Calculated properties

Compound  Symmetry  Case  Method  Remark  Result
Ce1 Cu1 O1 Te1  P4/nmm, #129  -  PBEsol+SOC  -  electronic density of states near the Fermi level (within about 0.2 eV) 1.614 states/eV per atom; maximum site-projected spin moment 0.847 Bohr magnetons; maximum absolute site-resolved orbital moment m_orb 0.835 Bohr magnetons
In3 Sn1  Pm-3m, #221  -  DFT (PBEsol)  -  lowest zone-centre optic mode frequency (negative when imaginary) 42.93 cm-1
Na3 S6 Sb2 Sc1  C2/m, #12  -  r2SCAN meta-GGA  -  density of states effective mass for electrons 1.4 m_e; electron effective density of states (Nc) at room temperature 4.2e+19 cm⁻³; energy separation between the two lowest conduction bands 0.59 eV; valence-band hole effective mass 0.50 m_e; DOS effective mass m*_DOS (holes) 0.97 m_e; effective valence band density of states (300 K) 2.4e+19 cm⁻³
α-beryllium dihydride  Ibam, #72  CB electrons  HSE06 + SOC  -  maximum power factor divided by relaxation time at room temperature 10 ×10¹⁰ W/(m K² s); maximum power factor divided by relaxation time at 600 K 34 ×10¹⁰ W/(m K² s); maximum power factor divided by relaxation time at 900 K 62 ×10¹⁰ W/(m K² s)
Pt4 S4 Se3 Te1  Pm, #6  -  HISS  -  electronic density of states near the Fermi level (within about 0.4 eV) 0.048 states/eV per atom
Co1 P1 W1  P-62m, #189  -  SOGGA  -  calculated band gap E_g 0.00 eV
Ni4 Ti1  I4/m, #87  -  r2SCAN meta-GGA  -  mean atomic volume 11.3 Å3/atom
In2 Se4 Te1  C2/m, #12  -  r2SCAN+rVV10  -  K_0 22 GPa
O6 Pd1 Sr1 Te1  P312, #149  -  r2SCAN meta-GGA  -  NN Te–O separation 1.94 Å; NN Pd–O separation 2.00 Å; NN Sr–O separation 2.52 Å
Ca1 Mg1 O6 Te2  C2/c, #15  -  r2SCAN meta-GGA  -  Mg NQCC (absolute value) 8.48 MHz; highest Mg NQR frequency 2.46 MHz; Te-site V_zz -46.5 ×10²¹ V/m²; asymmetry parameter of the electric field gradient at Te 0.17
Sc1 Sn2 Y1 Zn2  P6_3/mmc, #194  -  PBEsol + SOC  -  temperature coefficient of resistivity at room temperature 0.36 % per K; 77 K resistivity 3.3 μΩ·cm; resistivity of a 8 nm nanowire along the most favorable of the three axes at room temperature 52 μΩ·cm; 300 K current-weighted mean free path of conduction electrons 20 nm; Drude lifetime τ_D at room temperature 34 fs; κ_e (Wiedemann–Franz, 300 K) 36 W m-1 K-1
Ag3 F1 O1  C2/m, #12  -  r2SCAN meta-GGA  -  NN Ag–O separation 2.17 Å; NN Ag–F separation 2.28 Å
V12Sn3Bi  Pmmm  119Sn Mössbauer spectrum  r2SCAN meta-GGA  -  site-averaged isomer shift δ_IS (CaSnO3 or SnO2 reference) 1.42 mm/s
Cl2 F1 La2 N1  Ibam, #72  -  r2SCAN meta-GGA  -  La-site V_zz 12.4 ×10²¹ V/m²; asymmetry parameter of the electric field gradient at La 0.57; La NQCC (absolute value) 61.7 MHz; highest La NQR frequency 12.8 MHz; N-site V_zz 0.66 ×10²¹ V/m²; asymmetry parameter of the electric field gradient at N 0.94
Ga3 Ru2 Sr2  C2/m, #12  -  r2SCAN meta-GGA  -  unscreened plasma energy of the conduction electrons 3.18 eV; smallest principal value of unscreened ħω_p 1.89 eV; position of the lowest plasmon resonance 13.22 eV; plasmonic figure of merit −ε′/ε″ at 633 nm 0.30; opaque-surface solar absorptance α_sol 47 %; fraction of daylight transmitted by a 10-nm-thick film 37 %
Ir2CuZn  C2/m  -  r2SCAN meta-GGA  -  Zn NQCC (absolute value) 20.4 MHz; highest Zn NQR frequency 6.13 MHz
Ga2 Lu1  Imma, #74  -  r2SCAN meta-GGA  -  unscreened plasma energy of the conduction electrons 4.64 eV; smallest principal value of unscreened ħω_p 4.28 eV; position of the lowest plasmon resonance 14.87 eV; opaque-surface solar absorptance α_sol 41 %; fraction of daylight transmitted by a 10-nm-thick film 19 %; hyperbolic spectral bandwidth Δ(ħω) 0.00 eV
MgGa2SnN4  I-42m  -  r2SCAN meta-GGA  -  formation energy from the elements -0.53 eV atom⁻¹
WAl3  Pmm2  -  HSE06 hybrid DFT  doubtful: it includes the strain energy of another functional's geometry  formation energy from the elements -0.11 eV atom⁻¹
Si3 Sn1  Cm, #8  (001)-plane biaxial strain: -1.5%  HSE06 hybrid DFT  -  lowest zone-centre optic mode frequency (negative when imaginary) 58.30 cm-1
zinc selenate  Cmcm, #63  T = 600 K  r2SCAN meta-GGA  -  lattice thermal conductivity along the a axis 2.2 W m-1 K-1; κ_L,b 1.7 W m-1 K-1; κ_L,c 1.6 W m-1 K-1
Cl4 Cs1 Rb2 Tl1  P2/m, #10  -  r2SCAN+rVV10  -  hole eff. mass (c direction) 3.5 m_e; effective mass of holes in the b direction 5.9 m_e; hole effective mass perpendicular to the bc plane 8.1 m_e
Ir12 Mn1 Ru3  P4/mmm, #123  -  r2SCAN meta-GGA  -  N_3d(E_F) of Mn in states/(eV·Mn atom) 0.55; N_4d(E_F) of Ru in states/(eV·Ru atom) 1.13; N_5d(E_F) of Ir in states/(eV·Ir atom) 0.75
bilayer calcium ruthenate  Cmc2_1, #36  (100) surface plane, outermost layer O, subsurface Ca  r2SCAN meta-GGA  -  directionally averaged tensile surface stress 0.8 N/m